Computed values

CdGaSbS (R3m, #160) / r2SCAN / density ρ: 5.13 g/cm^3 / cohesive energy E_c: 2.86 eV/atom
amorphous As13Si9S55.4Te22.6 / a learned potential / density ρ: 3.271 g/cm^3 / atomic number density ρ_0: 33.456 atoms/nm³ / mean coordination number ⟨r⟩: 2.362
CrMnRu (Imma, #74) / r2SCAN / density ρ: 9.43 g/cm^3
KPtBi2 (R3m, #160) / r2SCAN / density ρ: 8.61 g/cm^3 / decomposition energy ΔE_d (compound minus competing phases): -4 meV atom⁻¹ / cohesive energy E_c: 3.17 eV/atom / DOS at E_F: 0.38 per eV per atom
AlYO3 (R-3) / PBEsol / density ρ: 4.863 g/cm^3 / nearest-neighbor distance averaged over all atoms: 1.967 angstrom / unit-cell edge length a: 5.205 angstrom / unit-cell edge length c: 14.31 angstrom / average of the 6 shortest interatomic distances from the Al site: 1.951 angstrom [experiment: AlYO3 (perovskite, Pnma): density 5.35 g/cm³ (from unit-cell volume)]
Ho4NiGa12 (Im-3m, #229) / r2SCAN / density ρ: 8.50 g/cm^3 / decomposition energy ΔE_d (compound minus competing phases): 7 meV atom⁻¹ / DOS at E_F: 0.17 per eV per atom
amorphous 60.4SiO2–18.3Ta2O5–21.3HfO2 (mol%) / r2SCAN+rVV10 (remark: a learned potential made the glass) / density ρ: 4.911 g/cm^3 / Young's modulus: 72.487 GPa / average cation coordination: 4.689 / bond length averaged over all bonds: 1.817 angstrom / per-atom formation energy: -3.077 eV/atom
LaPt8PbB2 (P6/mmm, #191) / r2SCAN / density ρ: 16.01 g/cm^3 / decomposition energy ΔE_d (compound minus competing phases): 86 meV atom⁻¹ / cohesive energy E_c: 5.90 eV/atom / DOS at E_F: 0.46 per eV per atom
Li2W4O8I3Br7 (P-1, #2) / r2SCAN / density ρ: 5.12 g/cm^3 / decomposition energy ΔE_d (compound minus competing phases): 24 meV atom⁻¹ / cohesive energy E_c: 4.45 eV/atom
Hf3Cr2Ga6 (Pmmn, #59) / r2SCAN / density ρ: 9.58 g/cm^3 / decomposition energy ΔE_d (compound minus competing phases): 2 meV atom⁻¹ / cohesive energy E_c: 4.33 eV/atom / DOS at E_F: 0.49 per eV per atom
LiMn2Pd3 (P2/m) / r2SCAN / density ρ: 8.39 g/cm^3 / decomposition energy ΔE_d (compound minus competing phases): 0 meV atom⁻¹ / cohesive energy E_c: 3.89 eV/atom / DOS at E_F: 0.24 per eV per atom
SrCoO2F (P21), no spin / r2SCAN+U / density ρ: 5.23 g/cm^3